DFT results

Formula, Space group, Functional, Result
orthorhombic nickel arsenate, -, HSE, "HSE06 BTE mean free path Λ_50 at 50% thermal conductivity accumulation at 300 K 68.5 nm; 4-phonon scattering normalised by total scattering for heat-transporting modes at 300 K (phonon Boltzmann equation, HSE06 hybrid DFT) 2.8 %; Δκ_L/κ_L from natural to isotopically pure composition (HSE06, 300 K) 0.87 %"
MgMnTe2, P-4m2, HSE, "HSE06 BTE mean free path Λ_50 at 50% thermal conductivity accumulation at 300 K 261.6 nm; 4-phonon scattering normalised by total scattering for heat-transporting modes at 300 K (phonon Boltzmann equation, HSE06 hybrid DFT) 25.1 %"
Li2CuSb, "P63/mmc, no. 194", HSE, "HSE06 BTE mean free path Λ_50 at 50% thermal conductivity accumulation at 300 K 28.4 nm; Γ_4ph/Γ_total of heat-carrying phonons (HSE06, 300 K) 15 %"
LiNi2O4, "Imma, no. 74", HSE, "HSE06 BTE mean free path Λ_50 at 50% thermal conductivity accumulation at 300 K 94.3 nm; 4-phonon scattering normalised by total scattering for heat-transporting modes at 300 K (phonon Boltzmann equation, HSE06 hybrid DFT) 1.9 %"